Ba$_{2}$O$_{22}$Ti$_{13}$ (Cmce, no. 64) | PBEsol+DMFT | largest long-lived d-shell local moment in the paramagnetic state 0.319 μB | largest instantaneous d-shell moment m$_{inst}$ 1.379 μB | effective mass enhancement 1.468
Al$_{2}$Ca$_{3}$P$_{4}$ (Pnnm, no. 58) | r2SCAN | elastic stiffness C11 58.8 GPa | elastic stiffness C12 40.3 GPa | elastic stiffness C13 34.7 GPa | elastic stiffness C22 130 GPa | elastic stiffness C23 38.3 GPa | elastic stiffness C33 144 GPa
CuAu-ordered In$_{0.5}$Al$_{0.5}$As | r2SCAN | crystal density 4.75 g cm⁻³ | ΔE vs. competing phases 14 meV per atom | E$_{coh}$ 3.43 eV atom⁻¹
Ba3Sb2O8 (R-3m), -2.4% biaxial strain in the (0001) plane | PET-OMat-S (machine-learned potential) | volume 17.8 Å³/atom
Cu$_{4}$FeNi$_{15}$ (P4/mmm, no. 123) | r2SCAN | ρλ along the worst axis 10.2 ×10⁻¹⁶ Ω m² | spin polarisation of the current 66 %
AgMgY (P$\bar{6}$2m, no. 189), dilute limit of Si doping | r2SCAN (remark: it replaces Ag) | solution energy referenced to the solute chemical potential at saturation -0.06 eV | misfit volume ΔV -6.9 Å³ per solute atom
O$_{7}$Pb$_{3}$Ti$_{2}$ (I4/mmm, no. 139), positive charge carriers (holes) | HSE06+SOC | maximum PF/τ at 300 K 12 ×10¹⁰ W/(m K² s) | maximum PF/τ at 600 K 23 ×10¹⁰ W/(m K² s) | maximum PF/τ at 900 K 36 ×10¹⁰ W/(m K² s)
Ag2MgMnO4 (P2/m), at 600 K | r2SCAN+U | phononic part of the thermal conductivity for heat flow along the crystallographic a axis 7.1 W/m-K | lattice contribution to the b-axis thermal conductivity 13 W/m-K | κ$_{L}$ along c 13 W/m-K